{"formula": "Ba2HBr2F", "sg": "P-4m2, no. 115", "xc": "r2SCAN+rVV10", "electron density of states mass [m_e]": 0.58, "effective density of conduction states at 300 K [per cm³]": 1.1e+19, "distance to the next conduction band [eV]": 0.87, "hole mass [m_e]": 3.1, "hole density of states mass [m_e]": 4.4, "effective density of valence states at 300 K [per cm³]": 2.3e+20}
{"formula": "TlCaYCl6", "sg": "P-31c", "xc": "r2SCAN+rVV10", "electron density of states mass [m_e]": 3.6, "effective density of conduction states at 300 K [per cm³]": 1.7e+20, "distance to the next conduction band [eV]": 0.00, "hole mass [m_e]": 0.98, "hole density of states mass [m_e]": 0.93, "effective density of valence states at 300 K [per cm³]": 2.3e+19}
{"formula": "CsRa2Co2F9", "sg": "R3m, no. 160", "xc": "r2SCAN+U", "electron density of states mass [m_e]": 21, "effective density of conduction states at 300 K [per cm³]": 2.4e+21, "distance to the next conduction band of its spin [eV]": 0.87, "distance to the conduction bottom of the other spin [eV]": 0.02, "hole density of states mass [m_e]": 26, "effective density of valence states at 300 K [per cm³]": 3.3e+21}
{"formula": "pyrite-type magnesium ditelluride", "xc": "r2SCAN+rVV10", "electron density of states mass [m_e]": 0.53, "effective density of conduction states at 300 K [per cm³]": 9.6e+18, "distance to the next conduction band [eV]": 0.90, "hole mass [m_e]": 0.57, "hole density of states mass [m_e]": 3.1, "effective density of valence states at 300 K [per cm³]": 1.4e+20}
{"formula": "LiZrIrGe", "sg": "F-43m", "xc": "DFT (r2SCAN)", "electron density of states mass [m_e]": 1.8, "effective density of conduction states at 300 K [per cm³]": 5.8e+19, "distance to the next conduction band [eV]": 0.17, "hole mass [m_e]": 0.73, "hole density of states mass [m_e]": 3.0, "effective density of valence states at 300 K [per cm³]": 1.3e+20}
{"formula": "RaGdAgSe3", "sg": "Cmcm, no. 63", "xc": "r2SCAN+rVV10", "electron density of states mass [m_e]": 0.76, "effective density of conduction states at 300 K [per cm³]": 1.7e+19, "distance to the next conduction band of its spin [eV]": 0.23, "hole mass [m_e]": 0.70, "hole density of states mass [m_e]": 0.76, "effective density of valence states at 300 K [per cm³]": 1.7e+19}
{"formula": "Li2BeCl4", "sg": "Pnma, no. 62", "xc": "DFT (r2SCAN)", "electron density of states mass [m_e]": 0.50, "effective density of conduction states at 300 K [per cm³]": 9e+18, "distance to the next conduction band [eV]": 0.53, "hole mass [m_e]": 2.9, "hole density of states mass [m_e]": 2.6, "effective density of valence states at 300 K [per cm³]": 1.1e+20}
{"formula": "W2MoSe4S2", "sg": "P3m1, no. 156", "xc": "r2SCAN+rVV10", "electron density of states mass [m_e]": 1.1, "effective density of conduction states at 300 K [per cm³]": 3e+19, "distance to the next conduction band [eV]": 0.61, "hole mass [m_e]": 1.1, "hole density of states mass [m_e]": 1.0, "effective density of valence states at 300 K [per cm³]": 2.5e+19}
{"formula": "RbMgCd3Sb3", "sg": "Pmm2", "xc": "r2SCAN+rVV10", "electron density of states mass [m_e]": 0.41, "effective density of conduction states at 300 K [per cm³]": 6.5e+18, "distance to the next conduction band [eV]": 0.82, "hole mass [m_e]": 0.76, "hole density of states mass [m_e]": 1.9, "effective density of valence states at 300 K [per cm³]": 6.5e+19}
{"formula": "LaNpO2S", "sg": "P3m1, no. 156", "xc": "DFT (r2SCAN)", "electron density of states mass [m_e]": 0.80, "effective density of conduction states at 300 K [per cm³]": 1.8e+19, "distance to the next conduction band of its spin [eV]": 0.17, "distance to the conduction bottom of the other spin [eV]": 0.16, "hole mass [m_e]": 15, "hole density of states mass [m_e]": 13}
{"formula": "PbPa2O6", "sg": "P-3m1, no. 164", "xc": "DFT (r2SCAN)", "electron density of states mass [m_e]": 35, "effective density of conduction states at 300 K [per cm³]": 5.3e+21, "distance to the next conduction band [eV]": 0.00, "hole mass [m_e]": 2.0, "hole density of states mass [m_e]": 2.9, "effective density of valence states at 300 K [per cm³]": 1.2e+20}
{"formula": "SrSiN2", "sg": "C2/c, no. 15", "xc": "DFT (r2SCAN)", "electron density of states mass [m_e]": 0.62, "effective density of conduction states at 300 K [per cm³]": 1.2e+19, "distance to the next conduction band [eV]": 0.49, "hole mass [m_e]": 4.0, "hole density of states mass [m_e]": 5.1, "effective density of valence states at 300 K [per cm³]": 2.9e+20}
{"formula": "Sm2SiO4Te", "sg": "Pbcm, no. 57", "xc": "DFT (r2SCAN)", "electron density of states mass [m_e]": 1.2, "effective density of conduction states at 300 K [per cm³]": 3.5e+19, "distance to the next conduction band [eV]": 0.07, "hole mass [m_e]": 1.1, "hole density of states mass [m_e]": 2.9, "effective density of valence states at 300 K [per cm³]": 1.3e+20}
{"formula": "La2WO6", "sg": "C2/c, no. 15", "xc": "DFT (r2SCAN)", "electron density of states mass [m_e]": 6.3, "effective density of conduction states at 300 K [per cm³]": 4e+20, "distance to the next conduction band [eV]": 0.00, "hole mass [m_e]": 3.4, "hole density of states mass [m_e]": 5.7, "effective density of valence states at 300 K [per cm³]": 3.4e+20}
{"formula": "Ru2SeS3", "sg": "P21, no. 4", "xc": "DFT (r2SCAN)", "electron density of states mass [m_e]": 0.37, "effective density of conduction states at 300 K [per cm³]": 5.6e+18, "distance to the next conduction band [eV]": 1.65, "hole mass [m_e]": 2.2, "hole density of states mass [m_e]": 5.5, "effective density of valence states at 300 K [per cm³]": 3.3e+20}
{"formula": "Sr5Ge2Te2", "sg": "Cmce, no. 64", "xc": "r2SCAN+rVV10", "electron density of states mass [m_e]": 1.8, "effective density of conduction states at 300 K [per cm³]": 6.1e+19, "distance to the next conduction band [eV]": 0.00, "hole mass [m_e]": 0.86, "hole density of states mass [m_e]": 3.7, "effective density of valence states at 300 K [per cm³]": 1.8e+20}
{"formula": "MgSc2MoO6", "sg": "P1, no. 1", "xc": "r2SCAN+U", "electron density of states mass [m_e]": 7.3, "effective density of conduction states at 300 K [per cm³]": 4.9e+20, "distance to the next conduction band of its spin [eV]": 0.86, "hole mass [m_e]": 17, "hole density of states mass [m_e]": 15, "effective density of valence states at 300 K [per cm³]": 1.5e+21}
{"formula": "Ta3TeI4Cl3", "sg": "P3m1, no. 156", "xc": "r2SCAN+rVV10", "electron density of states mass [m_e]": 4.6, "effective density of conduction states at 300 K [per cm³]": 2.5e+20, "distance to the next conduction band [eV]": 0.90, "hole mass [m_e]": 9.6, "hole density of states mass [m_e]": 16, "effective density of valence states at 300 K [per cm³]": 1.6e+21}
{"formula": "half-Heusler ScAuSn", "sg": "F-43m, no. 216", "xc": "DFT (r2SCAN)", "electron density of states mass [m_e]": 1.5, "effective density of conduction states at 300 K [per cm³]": 4.8e+19, "distance to the next conduction band [eV]": 1.14, "hole mass [m_e]": 0.50, "hole density of states mass [m_e]": 1.9, "effective density of valence states at 300 K [per cm³]": 6.5e+19}
{"formula": "NiRuF5", "sg": "C2/c, no. 15", "xc": "r2SCAN+U", "electron density of states mass [m_e]": 11, "effective density of conduction states at 300 K [per cm³]": 9.6e+20, "distance to the next conduction band of its spin [eV]": 0.00, "hole mass [m_e]": 4.9, "hole density of states mass [m_e]": 9.7, "effective density of valence states at 300 K [per cm³]": 7.6e+20}
{"formula": "NaC2N3", "sg": "P21/c", "xc": "DFT (r2SCAN)", "electron density of states mass [m_e]": 8.9, "effective density of conduction states at 300 K [per cm³]": 6.7e+20, "distance to the next conduction band [eV]": 0.00, "hole mass [m_e]": 11, "hole density of states mass [m_e]": 7.8, "effective density of valence states at 300 K [per cm³]": 5.5e+20}
{"formula": "Cu6Zn3As4S12", "sg": "P1, no. 1", "xc": "DFT (r2SCAN)", "electron density of states mass [m_e]": 1.4, "effective density of conduction states at 300 K [per cm³]": 4.2e+19, "distance to the next conduction band [eV]": 0.10, "hole mass [m_e]": 0.82, "hole density of states mass [m_e]": 1.5, "effective density of valence states at 300 K [per cm³]": 4.5e+19}
{"formula": "RbSrIrCl6", "sg": "P312, no. 149", "xc": "r2SCAN+rVV10", "electron density of states mass [m_e]": 8.0, "effective density of conduction states at 300 K [per cm³]": 5.7e+20, "distance to the next conduction band [eV]": 0.04, "hole mass [m_e]": 7.1, "hole density of states mass [m_e]": 12, "effective density of valence states at 300 K [per cm³]": 1e+21}
{"formula": "Li2Sc(HPO4)(PO4)", "sg": "P21, no. 4", "xc": "DFT (r2SCAN)", "electron density of states mass [m_e]": 12, "effective density of conduction states at 300 K [per cm³]": 1.1e+21, "distance to the next conduction band [eV]": 0.00, "hole mass [m_e]": 9.0, "hole density of states mass [m_e]": 14, "effective density of valence states at 300 K [per cm³]": 1.4e+21}